A dilute solid solution of sulfur in TiNb2C2 (C2/c) was studied in r2SCAN meta-GGA, where its E_sol(S_C) equals -0.71 eV, its enthalpy of solution of S substituting for C at the solubility limit equals 2.18 eV and its S_C defect relaxation volume ΔV_rel equals 7.8 Å³.